Computed values

compound, space group, case, measured, functional, remark, result
andalusite (Al2SiO5), -, "copper incorporated on the silicon sublattice, 1 out of 4", -, DFT (PBEsol), -, substitution energy E_sub 9.9 eV
Cs2P3, Fmmm, -, -, hybrid DFT (HSE06), -, theoretical Eg 1.4 eV
La2Pd2Al, Immm, -, -, DFT (r2SCAN), -, elastic stiffness C11 125 GPa; elastic stiffness C12 60.6 GPa; elastic stiffness C13 72.6 GPa; elastic stiffness C22 118 GPa; elastic stiffness C23 56.2 GPa; elastic stiffness C33 116 GPa
Mg2CdO3, P-3m1, lithium incorporated on the magnesium sublattice, -, r2SCAN with HSE06 band edges, further charges may be stable, "E_ZPL (electron capture, initial charge 0) 2.63 eV; relaxation energy for electron capture in charge state 0 1.01 eV; average vibrational quantum for electron capture by a centre of charge 0 61 meV; Huang–Rhys factor S (lower bound, electron capture, q = 0) 16.6; configuration-coordinate crossing-point barrier for electron capture by the 0 charge state 0.65 eV; luminescence band maximum for radiative capture of an electron by the defect with charge 0 1.62 eV"
ScFe6Ge6, P6/mmm, "(10-11)-oriented surface, top layer half a layer of Sc, then Ge", -, DFT (r2SCAN), -, out-of-plane displacement of outer scandium atoms (positive away from the slab centre) -0.23 Å
bixbyite Y2O3, -, "migration of the N_O–V_O pair, singly positive", -, hybrid DFT (HSE06), this method missed its lab check, 3D migration barrier 1.39 eV
V2Cr6Mn, C2/m, -, -, DFT (r2SCAN), -, log-log slope of magnetic moment versus volume 1.77; modulus of hydrostatic compression 112 GPa
C14H10Cl2Fe2O4Si, C2/c, -, -, r2SCAN+rVV10, -, theoretical Eg^dir 3.44 eV
Ga3AsS3, Cm, -, -, r2SCAN + spin-orbit coupling, -, "S (undoped, highest-σ direction, 900 K) -148 μV K⁻¹; thermoelectric power of the undoped crystal along its second-best conducting axis at 900 K -763 μV K⁻¹; thermopower S at 900 K (undoped, direction of third-highest electrical conductivity) -454 μV K⁻¹"
La3AgGeTe7, P63, -, -, r2SCAN+rVV10, -, "conduction-band density-of-states effective mass 0.62 m_0; effective density of states for electrons at room temperature 1.2e+19 cm⁻³; energy separation between the two lowest conduction bands 0.41 eV; hole mass 0.63 m_0; m*_DOS,h 0.79 m_0; effective density of states in the valence band at room temperature 1.8e+19 cm⁻³"
CaB2O4-I, -, -, -, hybrid DFT (HSE06), -, theoretical Eg 7.0 eV
β-RbSmMo2O8, -, barium incorporated on the rubidium sublattice, -, r2SCAN with HSE06 band edges, further charges may be stable, ZPL energy for hole capture by the 0 charge state 3.94 eV; relaxation energy for hole capture in charge state 0 1.27 eV; average phonon energy for hole capture in charge state 0 69 meV; classical activation energy for non-radiative capture of a hole by the defect with charge 0 1.40 eV; emission maximum assuming radiative hole capture by a center of charge 0 2.67 eV; FWHM at room temperature of the luminescence from hole capture by a centre of charge 0 0.75 eV
rhombohedral GeTe (11-20)/cubic C (110), -, -, -, r2SCAN+rVV10 with HSE06 band edges, -, valence band offset of the film with respect to the substrate 1.48 eV; conduction band offset of the film with respect to the substrate -3.12 eV
Rb6SbO5Cl, F-43m, -, -, hybrid DFT (HSE06), -, theoretical Eg 2.4 eV
La3YAu4Pb4, C2/m, -, -, PET-OMat-S (machine-learned potential), without LO-TO splitting, ω_max(Γ) 140 cm-1
CaIrPN, P4/nmm, -, -, DFT (r2SCAN), -, DOS at the Fermi level (SOC included) 0.16 per eV per atom; spin-orbit-corrected cohesive energy E_coh 5.30 eV per atom
InVO2(SeO3)2, Pm, -, "density = 4.498 g/cm³ (calculated from cell, X-ray diffraction)", DFT (r2SCAN), -, energy above the ground-state hull 0.0 meV/atom; E_coh 4.42 eV per atom; ρ 4.45 g/cm³
"monoclinic Pb2O3 (100)/antiferroelectric PbZrO3 (100) junction, coincidence cell 3", -, -, -, r2SCAN+rVV10, -, interfacial work of separation 0.658 J/m^2; d_min (film–substrate) 2.13 Å; dipole-induced potential shift at the interface -0.306 eV
Ti3NiIr2ZnAl2, Amm2, -, -, DFT (r2SCAN), -, reflectance at a wavelength of 450 nm 54 %; reflectance at a wavelength of 550 nm 55 %; reflectance at a wavelength of 633 nm 56 %; reflectance at a wavelength of 650 nm 57 %
Li4AlSbO6, C2, -, -, DFT (r2SCAN), -, elastic stiffness C11 296 GPa; elastic stiffness C12 74.0 GPa; elastic stiffness C13 23.9 GPa; elastic stiffness C22 295 GPa; elastic stiffness C23 23.2 GPa; elastic stiffness C33 219 GPa
Sc2GaAs, Cmcm, -, -, DFT (r2SCAN), -, average interband contribution to Im(ε) in the 800–2500 nm range 13
HfTi2P, Cmcm, -, -, DFT (r2SCAN), -, abs(CQ) for Ti 10.9 MHz; position of the highest-frequency peak in the titanium NQR spectrum 2.16 MHz; electric field gradient Vzz at P 1.27 ×10²¹ V/m²; EFG asymmetry parameter η at the P site 0.66
SrCdNBr, R-3m, -, -, DFT-LDA, -, theoretical Eg 1.2 eV
Ba2MgPd, R3m, -, -, r2SCAN+rVV10, -, enthalpy of formation -0.3 eV per atom
BaCaSn, Pnma, -, -, HSE06 + spin-orbit coupling, -, intrinsic Seebeck coefficient at room temperature with DOS scattering -904 μV K⁻¹; intrinsic Seebeck coefficient at 600 K with DOS scattering -484 μV K⁻¹; intrinsic Seebeck coefficient at 900 K with DOS scattering -329 μV K⁻¹
Ag3Hg2In3Te8, P-4, -, -, r2SCAN + spin-orbit coupling, "The undoped crystal's own electrons and holes change the coefficient by 10 μV/K or more up to 10¹⁸ per cm³ at 300 K, up to 10¹⁹ at 600 K and up to 10¹⁹ at 900 K, and the second set's often at heavier doping and lower temperature too. Those values, of which some even have their sign reversed, hang on the gap, and on giving electrons and holes the same relaxation time. r2SCAN usually makes a gap too narrow. HSE06 gives these bands a gap of 0.48 eV", undoped electrical conductivity over relaxation time at room temperature 0.099 ×10¹⁸ per Ω m s; undoped electrical conductivity over relaxation time at 600 K 0.57 ×10¹⁸ per Ω m s; undoped electrical conductivity over relaxation time at 900 K 1.3 ×10¹⁸ per Ω m s
Ti3VFe4Sb4, I-42m, -, -, DFT (r2SCAN), -, theoretical Eg 0.0 eV
HfNiAl5, P4/mmm, -, -, DFT (PBEsol), without LO-TO splitting, ω_max(Γ) 375 cm-1
hexagonal Si3N4 (10-10)/tetragonal BaSrTi2O6 (100) [perovskite (110)] junction, -, -, -, r2SCAN+rVV10, -, interfacial work of separation 1.68 J/m^2; d_min (film–substrate) 1.63 Å; dipole-induced potential shift at the interface 1.10 eV
PrYb3S6, P21/m, -, -, r2SCAN+rVV10, "One compound that might be among its lowest competing phases, Pr4Yb11S22 (structure by analogy, space group C2/m, with 37 atoms in its primitive cell), went uncalculated, so the energy above the hull may be too low", energy above the ground-state hull 52 meV/atom
GdPSe3S, P-1, -, -, r2SCAN+rVV10 shifted to the HSE06 gap, -, theoretical absorption edge offset above Eg 0.55 eV; direct absorption onset at α = 10 μm⁻¹ 3.28 eV; α_dir(589 nm) 0.00 per μm; η_max of an ideal 0.5 μm thick solar cell (direct transitions only) 10.7 %
MgIrPdZn, Pmmm, -, -, DFT (r2SCAN), -, 5d orbital population per Ir atom (occupied states) 8.6; centre of gravity of the occupied Ir 5d states with respect to the Fermi energy -2.08 eV; 4d orbital population per Pd atom (occupied states) 9.6; centre of gravity of the occupied Pd 4d states with respect to the Fermi energy -3.03 eV; 3d orbital population per Zn atom (occupied states) 10; centre of gravity of the occupied Zn 3d states with respect to the Fermi energy -6.85 eV